DFT results

Formula, Symmetry, Method, Result
FO2Sb, C2/m, r2SCAN+rVV10, unit-cell volume (Z = 8) 405.1 Å³
orthorhombic perovskite cadmium hafnate, -, r2SCAN, unit-cell volume (20 atoms) 247.8 Å³; volume per atom 12.39 Å³
lithium magnesium silicide Li2MgSi, P6_3mc, r2SCAN, unit-cell volume 137.1 Å³; number of atoms in the cell 8; volume per atom 17.14 Å³
scandium chromium cobalt carbide ScCrCo6C, F-43m, PBE, unit-cell volume (Z = 4) 394.2 Å³
barium strontium titanium selenide BaSrTiSe4, P2_1/m, PBEsol, unit-cell volume 405.6 Å³; number of formula units Z 2
titanium niobium oxide TiNbO4, Cmmm, PBEsol, unit-cell volume (12 atoms) 132.2 Å³
K2Li2AsBr, R3m, PET-OMAD-S+D3(BJ) (machine-learned potential), "unit-cell volume (hexagonal axes, 18 atoms) 546.0 Å³; volume per atom 30.33 Å³"
NaCl-type lithium iodide, -, PBEsol+D3, unit-cell volume 202.4 Å³; number of formula units Z 4
In7P8S8ScZn8, P1, HSE06, unit-cell volume (32 atoms) 739.2 Å³
gallium carbide Ga4C, R-3m, PBE, unit-cell volume (hexagonal axes) 245.2 Å³; number of formula units Z 3
AlC2LiO6, C2/c, r2SCAN+rVV10, unit-cell volume (40 atoms) 358.8 Å³; volume per atom 8.970 Å³
Pd(IO3)2 (palladium(II) iodate), P-1, r2SCAN, unit-cell volume 146.4 Å³; number of formula units Z 1
CsLiPt, P4/nmm, PBE, unit-cell volume (Z = 2) 168.5 Å³
BNaS2Ta2, P-3m1, r2SCAN, unit-cell volume 95.22 Å³; number of atoms in the cell 6
Cu2GeO3, Cc, r2SCAN, unit-cell volume 298.3 Å³; number of formula units Z 4; volume per atom 12.43 Å³
zirconium molybdenum phosphide Zr2Mo12P7, P-6, PBEsol, unit-cell volume 313.3 Å³; number of formula units Z 1
cadmium mercury selenide Cd3Hg2Se5, Imm2, Stillinger-Weber (force field), unit-cell volume 557.3 Å³; number of formula units Z 2
LuIr, P63/mmc, optB88-vdW, unit-cell volume (Z = 2) 86.80 Å³
lanthanum ruthenium osmium silicide LaRuOsSi2, I-4m2, r2SCAN, unit-cell volume 179.3 Å³; number of atoms in the cell 10
Ta2VC3, C2/c, PBEsol, unit-cell volume (24 atoms) 248.3 Å³
Te, Pm-3m, PBEsol, unit-cell volume (1 atom) 31.08 Å³
Ge2La2N2PdPt, P-4m2, r2SCAN, unit-cell volume 141.0 Å³; number of atoms in the cell 8; volume per atom 17.62 Å³
F6HPt, C2/m, r2SCAN+rVV10, unit-cell volume (Z = 2) 191.8 Å³
Fe-Ni compound Fe3Ni4, Immm, EAM (force field), unit-cell volume 146.4 Å³; number of atoms in the cell 14